compound	functional	CBM of ZnTe relative to LaYO₃ [eV]
cubic ZnTe (110)/orthorhombic LaYO₃ (001) interface	r²SCAN+rVV10 with HSE06 band edges	-2.34